Computed values

With r²SCAN+rVV10, we obtain for Rb3CrNp2S6 [C2/m, monoclinic] a magnitude of ms(Cr) with SOC of 3.10 μB and a magnitude of ms(Np) with SOC of 3.43 μB.
Calculations on RaSrEuSbO6 [C2/c, monoclinic] with r2SCAN yield a magnitude of ms(Eu) with SOC of 5.88 μB and a net μ_spin (SOC) of 5.97 μB per formula unit.
Calculations on NiRuTe4 [P21/c, monoclinic] with r2SCAN yield a magnitude of ms(Ni) with SOC of 1.00 μB.
Calculations on Ta5Co [Cmmm] with r2SCAN yield a magnitude of ms(Co) with SOC of 1.48 μB and a net μ_spin (SOC) of 0.76 μB per formula unit.